{"formula": "cubic strontium gold nitride (Sr₃AuN)", "sg": "#221", "xc": "optB88-vdW", "lowest optical phonon at the zone centre (negative if imaginary) [cm⁻¹]": 40.61}
{"formula": "rhombohedral Sc₄Pt₂ZnGa intermetallic", "sg": "#166", "xc": "r2SCAN", "volume [Å³/atom]": 18}
{"formula": "4H-SiC", "case": "complex of a native carbon interstitial and fluorine in an interstitial position", "xc": "HSE06", "remark": "the host may rearrange around C_i–F_i(0)", "transition level above valence band (0/-1) [eV]": 2.52, "transition level below conduction band (0/-1) [eV]": 0.62}
{"formula": "orthorhombic Nb₄SiTe₄", "sg": "#55", "case": "at 300 K", "xc": "r²SCAN+rVV10", "median free path (heat carriers) [nm]": 130, "median speed (heat carriers) [km/s]": 2.1, "median lifetime (heat carriers) [ps]": 30}
{"formula": "RhAuSb4", "sg": "P21/c", "xc": "r2SCAN", "interband ε2 (3 eV)": 21, "interband ε2 (5 eV)": 7.4}
{"formula": "monoclinic C₈H₈Cl₂CuN₄O₈", "sg": "#15", "xc": "r²SCAN+rVV10 shifted to the HSE06 gap", "refractive index at long wavelengths": 1.71, "electronic permittivity": 2.93, "refractive index at 589 nm": 1.74, "birefringence at long wavelengths": 0.117, "birefringence at 589 nm": 0.125, "Abbe number": 32}
{"formula": "triclinic Ga₂₇As₂₆N", "sg": "#1", "case": "promethium dopant on a gallium site, site 1a at 0.7 0.38 0.38, in the growth that favours it most", "xc": "r²SCAN with HSE06 band edges", "formation energy with Fermi level in mid gap [eV]": 1.31}
{"formula": "tetragonal sodium praseodymium oxide (NaPrO₂)", "sg": "#141", "case": "at 600 K", "xc": "r2SCAN", "median free path (heat carriers) [nm]": 18, "median speed (heat carriers) [km/s]": 2.8, "median lifetime (heat carriers) [ps]": 4.9}
{"formula": "RbNaZn2P2", "sg": "P-3m1", "xc": "r2SCAN", "formation energy [eV/atom]": -0.6}
{"formula": "PbUF6", "sg": "Fm-3m", "xc": "r²SCAN+U shifted to the HSE06 gap", "refractive index at long wavelengths": 1.46, "electronic permittivity": 2.14, "refractive index at 589 nm": 1.48, "Abbe number": 45, "onset of direct absorption at 1 per μm [eV]": 3.87, "calculated onset above band gap [eV]": 0.27}
{"formula": "B2 TbMg(110) on tetragonal zinc silicon arsenide (110)", "xc": "r²SCAN+rVV10", "remark": "this method failed a lab check: work of separation", "work of separation [J/m²]": 2.31}
{"formula": "tetragonal vanadium oxide (VO₂)", "sg": "#130", "xc": "r²SCAN+U", "energy above hull [meV/atom]": 15, "density [g/cm³]": 4.03, "measured": "VO2 (P21/c): density = 4.65 g/cm³ (specific gravity)"}
{"formula": "rhombohedral lanthanum yttrium phosphide (La₅Y₃P₈)", "sg": "#166", "xc": "r²SCAN+rVV10", "field gradient Vzz (Y) [×10²¹ V/m²]": 0.30, "field gradient's asymmetry (Y)": 0.08}
{"formula": "Ir3Rh3Al2", "sg": "Pmmm", "xc": "PBEsol", "volume [Å³/atom]": 14}
{"formula": "NiAs-type PtSn", "sg": "P63/mmc", "case": "(0001) surface, ending in half a plane of Pt over Sn", "xc": "r2SCAN", "tensile surface stress averaged over directions [N/m]": 1.6}
{"formula": "NaAlF4", "sg": "Cmcm", "xc": "HSE06", "electronic permittivity": 1.80, "refractive index": 1.34, "birefringence": 0.005, "reflectance below the gap": 0.021, "electronic polarisability [Å³ per formula unit]": 3.56}